Computed values

Q: What does r2SCAN+rVV10 give for GdDySe<sub>2</sub>I<sub>2</sub> (space group #25) (remark: 4f levels left out)?
A: The energy above hull is 4 meV/atom, the density is 5.72 g/cm³ and the net moment without the 4f moments of Dy is 0.00 μB per formula unit.

Task: estimate the DFT-r2SCAN result for ordered Ba<sub>0.5</sub>Sr<sub>0.5</sub>HF<sub>3</sub> (space group #15).
Answer: energy above hull 35 meV/atom, cohesive energy 4.58 eV/atom and density 4.39 g/cm³

Q: What does r2SCAN+rVV10 give for C<sub>12</sub>H<sub>12</sub>AgNO<sub>3</sub>S (space group #4)?
A: The energy above hull is 219 meV/atom, the cohesive energy is 4.87 eV/atom and the density is 2.04 g/cm³.

Task: estimate the r2SCAN+rVV10 result for Rb<sub>3</sub>Bi<sub>2</sub>NpS<sub>6</sub> (space group #12).
Answer: energy above hull 0.0 meV/atom, cohesive energy 3.85 eV/atom, density 5.36 g/cm³ and formation energy with spin-orbit coupling -1.192 eV/atom

Task: estimate the r2SCAN+rVV10 result for Ag15Nb2V3S20 (space group P-42m).
Answer: energy above hull 51 meV/atom, cohesive energy 3.89 eV/atom and density 4.10 g/cm³

Q: What does r2SCAN+rVV10 give for Ca<sub>5</sub>Ge<sub>2</sub>As<sub>2</sub> (space group #64)?
A: The energy above hull is 57 meV/atom, the cohesive energy is 3.87 eV/atom and the density is 3.55 g/cm³.

Task: estimate the r2SCAN+rVV10 result for C<sub>4</sub>H<sub>10</sub>N<sub>8</sub>O<sub>6</sub> (space group #2).
Answer: energy above hull 311 meV/atom, cohesive energy 4.30 eV/atom and density 1.85 g/cm³

Task: estimate the r2SCAN+rVV10 result for BaPdS2 (space group Cmcm).
Answer: energy above hull 15 meV/atom, cohesive energy 4.65 eV/atom and density 5.05 g/cm³